DFT results

- MgSiAs₂ (101) [I-42d] deposited on CdSiAs₂ (101) [I-42d], coincidence cell 3: r²SCAN+rVV10 with dielectric-dependent hybrid r²SCAN band edges (remark: not checked against measurements) valence offset (film less substrate) -0.45 eV, conduction offset (film less substrate) -0.01 eV
- KMgF₃ (110) [Pm-3m] deposited on Y₂Ti₂O₇ (110) [Fd-3m]: r²SCAN+rVV10 with HSE06 band edges valence offset (film less substrate) -2.62 eV, conduction offset (film less substrate) 2.68 eV
- Ge₂ON₂ (100) [Cmc2₁] deposited on Au₂O₃ (010) [Fdd2]: r²SCAN+rVV10 with HSE06 band edges valence offset (film less substrate) -0.55 eV, conduction offset (film less substrate) 1.41 eV
- P-3m1 SrZn2As2(10-11) on R-3m Sr3P2O8(01-15): r²SCAN+rVV10 with HSE06 band edges valence offset (film less substrate) 4.47 eV, conduction offset (film less substrate) -1.97 eV
- SnO₂ (100) [P4₂/mnm] deposited on KO (110) [Cmce]: r²SCAN+rVV10 with HSE06 band edges valence offset (film less substrate) -2.63 eV, conduction offset (film less substrate) -4.01 eV
- InSe (0001) [P6₃/mmc] deposited on AgGaSe₂ (101) [I-42d], coincidence cell 2: r²SCAN+rVV10 with HSE06 band edges valence offset (film less substrate) -0.189 eV, conduction offset (film less substrate) -0.455 eV
- ZnSnAs₂ (110) [I-42d] deposited on ZnGeAs₂ (110) [I-42d]: r²SCAN+rVV10 (remark: not checked against measurements) valence offset (film less substrate) -0.01 eV, conduction offset (film less substrate) -0.33 eV
- BN (0001) [P6₃/mmc] deposited on CaMg₂Sb₂ (10-11) [P-3m1]: r²SCAN+rVV10 with HSE06 band edges valence offset (film less substrate) -3.65 eV, conduction offset (film less substrate) 0.691 eV
- InAs (110) [F-43m] deposited on CdS (110) [F-43m]: r²SCAN+rVV10 with HSE06 band edges valence offset (film less substrate) 1.39 eV, conduction offset (film less substrate) -0.43 eV
- Mg₂Si (110) [Fm-3m] deposited on BiFeO₃ (11-20) [R3c]: r²SCAN+rVV10 with HSE06 band edges valence offset (film less substrate) 2.11 eV, conduction offset (film less substrate) -0.73 eV
- I-42d CdGeAs2(110) on R-3m RbSmSe2(10-11): r²SCAN+rVV10 with HSE06 band edges (remark: 4f levels left out) valence offset (film less substrate) 0.94 eV, conduction offset (film less substrate) -1.12 eV
- P-62m SrP(10-10) on Fm-3m MgSe(100): r²SCAN+rVV10 with HSE06 band edges valence offset (film less substrate) 1.56 eV, conduction offset (film less substrate) 0.161 eV